We ran DFT (r2SCAN) on cubic WNi3 in Pm-3n, #223 and found that its lowest optical phonon at the zone centre (negative if imaginary) is 99.32 cm⁻¹, its mean linear thermal expansion coefficient at 300 K is 8.967 10⁻⁶/K, its mean Grüneisen parameter at 300 K is 2.189, its heat capacity at constant pressure at 300 K is 94.64 J/(mol K) and its entropy at 298.15 K is 125.32 J/(mol K).
We ran PET-OMAD-S (machine-learned potential) on rhombohedral RhNiSi4 in R-3m, #166 and found that its lowest optical phonon at the zone centre (negative if imaginary) is 99.92 cm⁻¹, its mean linear thermal expansion coefficient at 300 K is 10.14 10⁻⁶/K, its mean Grüneisen parameter at 300 K is 1.877, its heat capacity at constant pressure at 300 K is 131.88 J/(mol K) and its entropy at 298.15 K is 139.32 J/(mol K).
We ran DFT (r2SCAN) on orthorhombic ordered Ge0.2Si0.8 in Imma, #74 and found that its lowest optical phonon at the zone centre (negative if imaginary) is 82.79 cm⁻¹, its mean linear thermal expansion coefficient at 300 K is 2.861 10⁻⁶/K, its mean Grüneisen parameter at 300 K is 0.483, its heat capacity at constant pressure at 300 K is 20.42 J/(mol K) and its entropy at 298.15 K is 21.68 J/(mol K).
We ran DFT (r2SCAN) on cubic Y6In2O in Fm-3m, #225 and found that its lowest optical phonon at the zone centre (negative if imaginary) is 57.58 cm⁻¹, its mean linear thermal expansion coefficient at 300 K is 11.78 10⁻⁶/K, its mean Grüneisen parameter at 300 K is 1.415, its heat capacity at constant pressure at 300 K is 224.37 J/(mol K) and its entropy at 298.15 K is 357.30 J/(mol K).
When rhombohedral AlSiP in R3m, #160 is calculated with PET-OMAD-S (machine-learned potential), the lowest optical phonon at the zone centre (negative if imaginary) is 85.34 cm⁻¹, the mean linear thermal expansion coefficient at 300 K is 3.056 10⁻⁶/K, the mean Grüneisen parameter at 300 K is 0.459, the heat capacity at constant pressure at 300 K is 61.74 J/(mol K) and the entropy at 298.15 K is 62.91 J/(mol K).
When orthorhombic Ta3Al5 in Cmmm, #65 is calculated with PET-OMAD-S (machine-learned potential), the lowest optical phonon at the zone centre (negative if imaginary) is 86.58 cm⁻¹, the mean linear thermal expansion coefficient at 300 K is 9.300 10⁻⁶/K, the mean Grüneisen parameter at 300 K is 1.676, the heat capacity at constant pressure at 300 K is 182.80 J/(mol K) and the entropy at 298.15 K is 221.36 J/(mol K).
When InAl4P5 in I-4 is calculated with DFT (r2SCAN), the lowest optical phonon at the zone centre (negative if imaginary) is 115.5 cm⁻¹, the mean linear thermal expansion coefficient at 300 K is 3.542 10⁻⁶/K, the mean Grüneisen parameter at 300 K is 0.566, the heat capacity at constant pressure at 300 K is 209.1 J/(mol K) and the entropy at 298.15 K is 222.9 J/(mol K).
When cubic VWTiRu in F-43m, #216 is calculated with DFT (r2SCAN), the lowest optical phonon at the zone centre (negative if imaginary) is 194.2 cm⁻¹, the mean linear thermal expansion coefficient at 300 K is 6.698 10⁻⁶/K, the mean Grüneisen parameter at 300 K is 1.814, the heat capacity at constant pressure at 300 K is 94.16 J/(mol K) and the entropy at 298.15 K is 113.36 J/(mol K).
We ran DFT (r2SCAN) on tetragonal Mo2IrNi in P4/mmm, #123 and found that its lowest optical phonon at the zone centre (negative if imaginary) is 145.0 cm⁻¹, its mean linear thermal expansion coefficient at 300 K is 7.114 10⁻⁶/K, its mean Grüneisen parameter at 300 K is 2.187, its heat capacity at constant pressure at 300 K is 96.92 J/(mol K) and its entropy at 298.15 K is 125.80 J/(mol K).
When orthorhombic TiPtSi in Pnma, #62 is calculated with DFT (PBEsol), the lowest optical phonon at the zone centre (negative if imaginary) is 78.76 cm⁻¹, the mean linear thermal expansion coefficient at 300 K is 7.556 10⁻⁶/K, the mean Grüneisen parameter at 300 K is 1.850, the heat capacity at constant pressure at 300 K is 67.02 J/(mol K) and the entropy at 298.15 K is 80.07 J/(mol K).
When cubic V3PdN in Pm-3m, #221 is calculated with DFT (r2SCAN), the lowest optical phonon at the zone centre (negative if imaginary) is 158.1 cm⁻¹, the mean linear thermal expansion coefficient at 300 K is 6.914 10⁻⁶/K, the mean Grüneisen parameter at 300 K is 1.740, the heat capacity at constant pressure at 300 K is 108.10 J/(mol K) and the entropy at 298.15 K is 130.70 J/(mol K).
When SrMg2P2 in P-3m1 is calculated with DFT (r2SCAN), the lowest optical phonon at the zone centre (negative if imaginary) is 129.8 cm⁻¹, the mean linear thermal expansion coefficient at 300 K is 11.47 10⁻⁶/K, the thermal expansion coefficient across the c axis at 300 K is 10.28 10⁻⁶/K, the thermal expansion coefficient along the c axis at 300 K is 13.86 10⁻⁶/K, the mean Grüneisen parameter at 300 K is 1.253 and the heat capacity at constant pressure at 300 K is 113.95 J/(mol K).